Simulation summary

According to r2SCAN with HSE06 band edges, F at the O position (F(O)) in magnesium orthogermanate [No. 62] (crystallographic site 8d, x/a = 0.16, y/b = 0.52, z/c = 0.27) (remark: further charges may be stable) has an emission FWHM at room temperature for hole capture in charge state -1 of 0.76 eV.

At the r2SCAN+rVV10 with HSE06 band edges level, Sc at the Hf position (Sc(Hf)) in hafnium disulphide [No. 166] (under the most favorable growth conditions for the defect) shows a formation energy ΔEf with the Fermi level at the center of the bandgap of 0.47 eV.